formula; space group; method; energy of formation [eV per atom]
Sr2GaPb; Amm2; DFT-PBE; -0.5
Ba2LaBiO6 (barium lanthanum bismuth oxide); #12; DFT-r2SCAN; -2.6
Y2Pt2Tl; P4/mbm; DFT-r2SCAN; -1.1
Zr2AsTe2; R-3m; r2SCAN+rVV10; -1.2